First-principles data

The (0001) surface plane of PbSc$_{3}$Te$_{6}$ (lead scandium telluride) (R$\bar{3}$) was studied in r²SCAN, where its surface energy equals 0.1 J/m².
Within r²SCAN, the (10$\bar{1}$0) surface plane of ZnGa$_{3}$Al$_{2}$As$_{6}$ (zinc gallium aluminum arsenide) (P31m) is found to have a surface energy of 0.7 J/m².
Within optPBE-vdW, the (001) surface plane of intermetallic SrZnGa$_{2}$ (Cmcm) (13.4 Å thick layer) (remark: doubtful: it includes the strain energy of another functional's geometry) is found to have a surface energy of 0.5 J/m².
Within r²SCAN+rVV10, the (312) surface plane of Ba$_{4}$Bi$_{2}$Te (barium bismuth telluride) (I$\bar{4}$2d) is found to have a surface energy of 0.6 J/m².
Within r²SCAN, the (011) surface plane of intermetallic SrCd$_{2}$ (Imma) (terminated by Sr over Cd) is found to have a surface energy of 0.5 J/m².
The (110) surface plane of MgAu$_{2}$F$_{8}$ (magnesium gold fluoride) (C2/m) (terminated by F over AuF) was studied in r²SCAN+rVV10, where its surface energy equals 0.5 J/m².
The (210) surface plane of ZrNbN (zirconium niobium nitride) (P4/nmm) was studied in r²SCAN, where its surface energy equals 2.2 J/m².
Within r²SCAN, the (100) surface plane of Li$_{2}$HgAl$_{2}$S$_{5}$ (lithium mercury aluminum sulfide) (C222$_{1}$) (remark: may be polar) is found to have a surface energy of 1.3 J/m².
Within r²SCAN, the (001) surface plane of intermetallic Pd$_{9}$Pb (P4/mmm) is found to have a surface energy of 1.3 J/m².
The (100) surface plane of intermetallic BaSr$_{8}$Ca$_{4}$ (I4/m) (22.1 Å thick layer) was studied in GGA-PBEsol, where its surface energy equals 0.5 J/m².
Within r²SCAN, the (11$\bar{2}$) surface plane of Zr$_{4}$RuSi$_{4}$ (zirconium ruthenium silicide) (C2/m) is found to have a surface energy of 2.0 J/m².
The (201) surface plane of NiRhGe$_{4}$ (nickel rhodium germanide) (P4/mmm) (spin-unpolarized) was studied in r²SCAN, where its surface energy equals 0.9 J/m².
The (101) surface plane of intermetallic NiIr$_{4}$ (I4/m) was studied in r²SCAN, where its surface energy equals 2.9 J/m².
The (100) surface plane of intermetallic CaHfIr (P4/nmm) (11.2 Å thick layer) was studied in GGA-PBEsol, where its surface energy equals 1.3 J/m².
Within r²SCAN, the (010) surface plane of orthorhombic barium metaniobate (C222$_{1}$) is found to have a surface energy of 1.0 J/m².
The (01$\bar{1}$5) surface plane of intermetallic Nb$_{4}$Re (R$\bar{3}$m) was studied in r²SCAN, where its surface energy equals 2.6 J/m².
Within r²SCAN, the (103) surface of TaMn2Fe6 (I41/amd) is found to have a surface energy of 2.5 J/m².
The (010) surface plane of SrPb$_{4}$Se$_{5}$ (strontium lead selenide) (Immm) (6.1 Å thick layer) was studied in PET-OMAD-S (machine-learned potential), where its surface energy equals 0.2 J/m².
The (111) surface plane of Fe$_{5}$Ge$_{2}$B (I4/mcm) was studied in r²SCAN, where its surface energy equals 1.4 J/m².
The (311) surface plane of intermetallic V$_{4}$W$_{4}$Mo$_{3}$ (C2/m) (terminated by V$_{4}$W$_{4}$Mo$_{3}$ over V$_{4}$W$_{4}$Mo$_{3}$) was studied in r²SCAN, where its surface energy equals 3.2 J/m².
The (10$\bar{1}$1) surface plane of ScAuGe (scandium gold germanide) (P6$_{3}$mc) was studied in r²SCAN, where its surface energy equals 1.4 J/m².
Within r²SCAN, the (151) surface plane of Cu$_{4}$PdO$_{5}$ (copper palladium oxide) (Cccm) is found to have a surface energy of 1.1 J/m².
The (010) surface plane of intermetallic Ti$_{3}$CuGa$_{2}$ (Cmmm) was studied in r²SCAN, where its surface energy equals 1.6 J/m².
Within r²SCAN, the (01$\bar{1}$2) surface plane of ScAlO$_{3}$ (scandium aluminate) (R$\bar{3}$) is found to have a surface energy of 1.5 J/m².